{"compound": "ZrNb3AlN5", "space_group": "Imm2, No. 44", "system": "in the unit cell of ZrNb3CrN5", "method": "WC", "density of states N(E) averaged over approximately EF ± 0.2 eV [states/eV per atom]": 0.449}
{"compound": "ZnSe", "system": "Co_Zn", "method": "r2SCAN with HSE06 band edges", "remark": "further charges may be stable", "number of unpaired electrons in the 0 charge state": 3, "number of unpaired electrons in the -1 charge state": 2}